{"compound": "Zn2WO4", "space_group": "C2/c", "system": "Zn on W's site", "method": "r²SCAN with HSE06 band edges", "remark": "further charges may be stable", "(0/2−) charge transition level above the VBM [eV]": 1.21, "(0/2−) charge transition level below the CBM [eV]": 0.66}
{"compound": "ferroelectric orthorhombic HfO₂", "system": "Mnᵢ center", "method": "HSE06", "(+/0) charge transition level above the VBM [eV]": 4.57, "(+/0) charge transition level below the CBM [eV]": 1.51, "(0/−) charge transition level above the VBM [eV]": 4.64, "(0/−) charge transition level below the CBM [eV]": 1.45, "(−/2−) charge transition level above the VBM [eV]": 5.51, "(−/2−) charge transition level below the CBM [eV]": 0.57}
{"compound": "ZrO2", "space_group": "P42/nmc", "system": "Tb on Zr's site", "method": "HSE06", "remark": "4f levels left out", "(+/−) charge transition level above the VBM [eV]": 1.24, "(+/−) charge transition level below the CBM [eV]": 4.48}
{"compound": "ordered ZnSn₀.₅Si₀.₅As₂", "space_group": "#82", "system": "Li_Zn center, site 2c at 0 0.5 0.25", "method": "HSE06", "(0/−) charge transition level above the VBM [eV]": 0.02, "(0/−) charge transition level below the CBM [eV]": 1.34}
{"compound": "Sr₂MgAs₂", "space_group": "#36", "system": "Se_As center, site 4a at 0 0.44 0.8", "method": "r²SCAN+rVV10 with HSE06 band edges", "remark": "further charges may be stable", "(+/0) charge transition level above the VBM [eV]": 1.82, "(+/0) charge transition level below the CBM [eV]": 0.03}
{"compound": "bixbyite La₂O₃", "system": "Pr_La center, site 24d at 0.28 0 0.25", "method": "HSE06", "remark": "4f levels left out", "(0/−) charge transition level above the VBM [eV]": 4.77, "(0/−) charge transition level below the CBM [eV]": 0.17}
{"compound": "Mg3Te2Se", "space_group": "Cc", "system": "F on Te's site, site 4a at 0.39 0.08 0.14", "method": "HSE06", "remark": "further charges may be stable", "(+/−) charge transition level above the VBM [eV]": 2.49, "(+/−) charge transition level below the CBM [eV]": 0.71}
{"compound": "Ba2Bi2O7", "space_group": "Imma", "system": "interstitial O", "method": "r²SCAN with HSE06 band edges", "(2+/+) charge transition level above the VBM [eV]": 0.17, "(2+/+) charge transition level below the CBM [eV]": 1.26, "(+/0) charge transition level above the VBM [eV]": 0.93, "(+/0) charge transition level below the CBM [eV]": 0.50}
{"compound": "wurtz-stannite AgCd₂GaS₄", "system": "F_S center, site 4b at 0.23 0.67 0.61", "method": "HSE06", "remark": "further charges may be stable", "(+/−) charge transition level above the VBM [eV]": 2.18, "(+/−) charge transition level below the CBM [eV]": 0.05}
{"compound": "Mg₂Pt₃O₈", "space_group": "#12", "system": "Hᵢ center", "method": "r²SCAN with HSE06 band edges", "(+/0) charge transition level above the VBM [eV]": 2.01, "(+/0) charge transition level below the CBM [eV]": 1.03, "(0/−) charge transition level above the VBM [eV]": 2.43, "(0/−) charge transition level below the CBM [eV]": 0.61}
{"compound": "LaSbS₂Br₂", "space_group": "#14", "system": "Va_La center, site 4e at 0.38 0.62 0.26", "method": "HSE06", "remark": "further charges may be stable", "(+/−) charge transition level above the VBM [eV]": 0.75, "(+/−) charge transition level below the CBM [eV]": 2.24, "(−/3−) charge transition level above the VBM [eV]": 1.74, "(−/3−) charge transition level below the CBM [eV]": 1.25}
{"compound": "SnTe", "space_group": "#62", "system": "In_Sn center", "method": "r²SCAN+rVV10 with HSE06 band edges", "(0/−) charge transition level above the VBM [eV]": 0.00, "(0/−) charge transition level below the CBM [eV]": 0.46}
{"compound": "HgTe", "space_group": "P3221", "system": "F on Te's site", "method": "DD-RSH-CAM", "(+/−) charge transition level above the VBM [eV]": 0.53, "(+/−) charge transition level below the CBM [eV]": 0.41}
{"compound": "4H-SiC", "space_group": "P63mc", "system": "C on Si's site next to interstitial O", "method": "r2SCAN", "remark": "C_Si–O_i(+1) can rearrange into a lower defect; C_Si–O_i can rearrange into a lower defect", "(+/0) charge transition level above the VBM [eV]": 0.70}
{"compound": "Cs₂GeCl₆", "space_group": "#225", "system": "Va_Cs center", "method": "r²SCAN+rVV10 with HSE06 band edges", "(0/−) charge transition level above the VBM [eV]": 1.57, "(0/−) charge transition level below the CBM [eV]": 1.89}
{"compound": "InGaZnO₄ glass", "system": "Au_In center, mean over sites", "method": "HSE06", "remark": "this method failed its lab check; a learned potential made the glass", "(+/0) charge transition level above the VBM [eV]": 0.65, "(+/0) charge transition level below the CBM [eV]": 2.04, "(0/−) charge transition level above the VBM [eV]": 2.44, "(0/−) charge transition level below the CBM [eV]": 0.25, "(−/2−) charge transition level above the VBM [eV]": 2.09, "(−/2−) charge transition level below the CBM [eV]": 0.60}
{"compound": "K₄SnO₄", "space_group": "#2", "system": "Hᵢ center", "method": "DD-RSH-CAM", "remark": "further charges may be stable", "(+/−) charge transition level above the VBM [eV]": 5.28, "(+/−) charge transition level below the CBM [eV]": 1.11}
{"compound": "BaS2", "space_group": "C2/c", "system": "O on S's site", "method": "r²SCAN+rVV10 with HSE06 band edges", "remark": "further charges may be stable", "(+/0) charge transition level above the VBM [eV]": 0.61, "(+/0) charge transition level below the CBM [eV]": 2.10}
{"compound": "I-Cu₂WS₄", "space_group": "#121", "system": "Co_Cu center", "method": "HSE06", "(+/0) charge transition level above the VBM [eV]": 0.26, "(+/0) charge transition level below the CBM [eV]": 2.07}
{"compound": "ordered BeGe₀.₅Si₀.₅P₂", "space_group": "#82", "system": "Al_Si center", "method": "HSE06", "(0/−) charge transition level above the VBM [eV]": 0.06, "(0/−) charge transition level below the CBM [eV]": 1.52}
{"compound": "Ti₂Ir₂BiAs", "space_group": "#6", "system": "Va_As center, site 1b at 0.62 0.5 0.39", "method": "HSE06", "remark": "further charges may be stable", "(+/0) charge transition level above the VBM [eV]": 0.44, "(+/0) charge transition level below the CBM [eV]": 0.80, "(0/−) charge transition level above the VBM [eV]": 0.56, "(0/−) charge transition level below the CBM [eV]": 0.68, "(−/2−) charge transition level above the VBM [eV]": 0.90, "(−/2−) charge transition level below the CBM [eV]": 0.34}
{"compound": "InP", "system": "Alᵢ center", "method": "DD-RSH-CAM", "(3+/2+) charge transition level above the VBM [eV]": 0.83, "(3+/2+) charge transition level below the CBM [eV]": 0.63, "(2+/+) charge transition level above the VBM [eV]": 1.22, "(2+/+) charge transition level below the CBM [eV]": 0.24, "(+/0) charge transition level below the CBM [eV]": 0.00}
{"compound": "SrSc₂S₄", "space_group": "#62", "system": "Sm_Sr center", "method": "r²SCAN with HSE06 band edges", "remark": "4f levels left out", "(+/0) charge transition level above the VBM [eV]": 2.30, "(+/0) charge transition level below the CBM [eV]": 0.03}
{"compound": "kyanite (Al₂SiO₅)", "system": "B_Si center, site 2i at 0.21 0.7 0.07", "method": "r²SCAN with HSE06 band edges", "remark": "further charges may be stable", "(0/−) charge transition level above the VBM [eV]": 2.38, "(0/−) charge transition level below the CBM [eV]": 5.32}
{"compound": "MgBeS2", "space_group": "I-42d", "system": "Al on Be's site", "method": "r²SCAN with HSE06 band edges", "(+/0) charge transition level above the VBM [eV]": 4.07, "(+/0) charge transition level below the CBM [eV]": 0.11}
{"compound": "LiZn(CO3)(OH)", "space_group": "Pmn21", "system": "interstitial H", "method": "DD-RSH-CAM", "(+/−) charge transition level above the VBM [eV]": 6.08, "(+/−) charge transition level below the CBM [eV]": 2.95}
{"compound": "2H beta-CuSCN", "system": "P_S center", "method": "HSE06", "(0/−) charge transition level above the VBM [eV]": 1.09, "(0/−) charge transition level below the CBM [eV]": 2.10}
{"compound": "ordered SiSe₀.₅S₁.₅", "space_group": "#8", "system": "F_S center, site 2a at 0.12 0 0.91", "method": "r²SCAN+rVV10 with HSE06 band edges", "(+/0) charge transition level above the VBM [eV]": 1.33, "(+/0) charge transition level below the CBM [eV]": 2.16, "(0/−) charge transition level above the VBM [eV]": 2.37, "(0/−) charge transition level below the CBM [eV]": 1.12}
{"compound": "rutile GeO2", "space_group": "P42/mnm", "system": "N on O's site", "method": "r2SCAN", "remark": "N_O(+5) can rearrange into a lower defect; N_O(+5) may not be converged; the host may rearrange around N_O(+4); the host may rearrange around N_O(+5)", "(5+/4+) charge transition level above the VBM [eV]": -0.86}
{"compound": "Cu2MgSiS4", "space_group": "Pmn21", "system": "N on S's site, site 2a at 0 0.7 0.34", "method": "HSE06", "remark": "further charges may be stable", "(0/−) charge transition level above the VBM [eV]": 0.66, "(0/−) charge transition level below the CBM [eV]": 2.40}
{"compound": "β-Ga₂O₃", "space_group": "#12", "system": "nearest-neighbor Ca_Ga–In_Ga pair", "method": "PBE0", "(+/0) charge transition level above the VBM [eV]": 0.85, "(0/−) charge transition level above the VBM [eV]": 1.16}
{"compound": "BS2", "space_group": "P21/c", "system": "N on S's site, site 4e at 0.24 0.03 0.27", "method": "HSE06", "(0/−) charge transition level above the VBM [eV]": 1.11, "(0/−) charge transition level below the CBM [eV]": 2.16}